According to PBEsol+SOC, the Np-Rh-Sn compound Np2Rh2Sn (P4/mbm) (remark: other calculations of this phase find no net moment) has a magnetic moment of 5.47 μB/formula unit.
At the r2SCAN meta-GGA level, Ir2Ru4Pt3Cu3O24 (Immm) (remark: the magnetic order is undecided) shows a magnetic moment of 1.56 μB/formula unit.
According to r2SCAN+rVV10, the strontium tin chloride SrSn2Cl6 (Amm2) has a magnetic moment of 0.00 μB/formula unit.
At the r2SCAN meta-GGA level, the Ba-Au-Zn compound BaAu4Zn6 (P-6m2) shows a magnetic moment of 0.00 μB/formula unit.
According to optB86b-vdW, NO2Cl (Cmcm) has a magnetic moment of 0.00 μB/formula unit.
According to r2SCAN+rVV10, the Co-Pt-Ni compound Co2Pt3Ni3 (Pm) (remark: another spin order may be lower) has a magnetic moment of 7.45 μB/formula unit.
According to r2SCAN meta-GGA, FeAl6Si2 (P-62m) has a magnetic moment of 0.00 μB/formula unit.
At the r2SCAN+U level, inverse trirutile Cr2WO6 (P42/mnm) shows a magnetic moment of 0.00 μB/formula unit.
According to r2SCAN meta-GGA, the magnesium titanium oxide Mg6TiO8 (Fm-3m) has a magnetic moment of 0.00 μB/formula unit.
According to rev-vdW-DF2+SOC, inverse Heusler Mn2FeAl (F-43m) (remark: doubtful; another spin order may be lower) has a magnetic moment of 1.02 μB/formula unit.
At the r2SCAN+U level, Pb2TiO4 (P42/mbc) shows a magnetic moment of 0.00 μB/formula unit.
According to r2SCAN+rVV10, MgCd2I6 (P-31m) has a magnetic moment of 0.00 μB/formula unit.
At the r2SCAN+U+rVV10 level, trirutile Fe2TeO6 shows a magnetic moment of 0.00 μB/formula unit.
According to r2SCAN+rVV10, the mercury iron oxide HgFe2O4 (Fd-3m) has a magnetic moment of 0.00 μB/formula unit.
According to r2SCAN meta-GGA, Ta3V2Si3C (P63/mcm) (remark: the magnetic order is undecided) has a magnetic moment of 0.00 μB/formula unit.
According to MVS, MnCoSe2 (P-4m2) (remark: other calculations of this phase find no net moment) has a magnetic moment of 6.37 μB/formula unit.
At the r2SCAN+U level, Li2Mo(PO4)2 (P-3) (remark: the magnetic order is undecided) shows a magnetic moment of 2.00 μB/formula unit.
According to DFT (PBEsol), the molybdenum selenide MoSe2 (Pa-3) (remark: another spin order may be lower) has a magnetic moment of 1.85 μB/formula unit.
According to rev-vdW-DF2, CaCoNi3O8 (R-3m) (remark: another spin order may be lower) has a magnetic moment of 0.87 μB/formula unit.
At the r2SCAN meta-GGA level, stannite HgCu2GeTe4 shows a magnetic moment of 0.00 μB/formula unit.
According to BLYP, the Co-Ni-Fe compound Co3NiFe4 (Im-3m) has a magnetic moment of 16.52 μB/formula unit.
According to r2SCAN meta-GGA, the Sr-Rh compound SrRh2 (Fd-3m) has a magnetic moment of 0.52 μB/formula unit.
At the r2SCAN+U level, Ni3Li3OF7 (R3m) shows a magnetic moment of 0.00 μB/formula unit.
At the HSE06+D3 level, ZrS2Cl2 (P21/c) shows a magnetic moment of 0.00 μB/formula unit.
At the HSE12s level, FeCoPd4Cu10 (C2/m) (remark: another spin order may be lower) shows a magnetic moment of 6.09 μB/formula unit.
At the DFT (PBEsol) level, the Mn-Co-Fe compound MnCoFe2 (C2/m) (remark: doubtful; another spin order may be lower) shows a magnetic moment of 2.22 μB/formula unit.
According to DFT (PBEsol), the Pt-Ni compound Pt2Ni5 (I4/mmm) (remark: another spin order may be lower) has a magnetic moment of 3.73 μB/formula unit.
According to HISS, the copper manganese iodide Cu2MnI4 (I-42m) has a magnetic moment of 0.00 μB/formula unit.
At the r2SCAN meta-GGA level, Tm6Ni2Si (Immm) (remark: 4f moments left out; the magnetic order is undecided) shows a magnetic moment of 0.15 μB/formula unit.
At the r2SCAN meta-GGA level, K2N2O5 (P1) shows a magnetic moment of 0.00 μB/formula unit.
According to r2SCAN meta-GGA, NbCoSi (F-43m) has a magnetic moment of 0.00 μB/formula unit.
At the r2SCAN+rVV10 level, Sc3SiTe2 (C2/m) shows a magnetic moment of 0.00 μB/formula unit.